Computed values

Task: estimate the DFT-HSE06 result for CsMg2Cl5 (C2, #5).
Answer: unit-cell volume (Z = 2) 553.3 Å³ and volume per atom 34.58 Å³

Task: estimate the DFT-HSE06 result for MnIn7V8O32 (P-1, #2).
Answer: volume of the unit cell (48 atoms) 644.6 Å³

Task: estimate the r2SCAN+rVV10 result for Cs5PbS4 (Pmmn, #59).
Answer: cell volume V 882.6 Å³ and number of atoms in the cell 20

Task: estimate the WC result for In2AlGaP4 (Pm, #6).
Answer: volume of the conventional unit cell 184.9 Å³, number of formula units Z 1 and volume per atom 23.12 Å³

Q: What does PET-MAD-S 1.6 (machine-learned potential) give for BaZr2As2 (I4/mmm, #139)?
A: The volume of the unit cell (10 atoms) is 264.8 Å³.

Task: estimate the DFT-r2SCAN result for ErNiC2 (Amm2).
Answer: unit cell volume (8 atoms) 94.50 Å³

Q: What does DFT-r2SCAN give for CuPt-ordered Ga2PAs?
A: The unit-cell volume (hexagonal axes) is 257.7 Å³ and the number of formula units Z is 3.

Q: What does DFT-PBEsol give for KNa2VO4 (I-42m, #121)?
A: The unit-cell volume (Z = 2) is 239.2 Å³.

Q: What does DFT-r2SCAN give for CaCrNb2N4 (Cmcm, #63)?
A: The cell volume V is 366.1 Å³ and the number of formula units Z is 4.

Task: estimate the PET-OMat-S (machine-learned potential) result for La2TiO5 (Cmcm, #63).
Answer: cell volume (Z = 4) 536.0 Å³ and volume per atom 16.75 Å³

Q: What does DFT-r2SCAN give for Ta2Mo3 (I4/mmm)?
A: The unit cell volume is 164.4 Å³ and the number of atoms in the cell is 10.

Q: What does MACE-MPA-0 (machine-learned potential) give for CdPt3 (Pm-3m, #221)?
A: The volume of the unit cell is 65.89 Å³, the number of formula units Z is 1 and the volume per atom is 16.47 Å³.